[HSE06+D3] RuH in Fm-3m: calculated electronic band gap = 0.00 eV
[BEEF-vdW] Ge2Y2S5 in P-3m1: lowest zone-center optical phonon frequency (negative if imaginary) = -99.16 1/cm
[r²SCAN] Mg6Ni in P-1: modulus of elasticity in shear = 30 GPa, Young's modulus = 73 GPa
[r²SCAN] MgGe(PO4)2 in C2/m: C46 = 10.3 GPa